Computed values

[derived from AMSET without the carriers' screening of phonons (r2SCAN's bands fitted to HSE06's, with spin-orbit coupling), and from the phonons' Boltzmann equation (r2SCAN)] Ba3Sb2P [P-62m, no. 189]: peak figure of merit with electrons at 600 K for the lattice scaled from 300 K = 0.623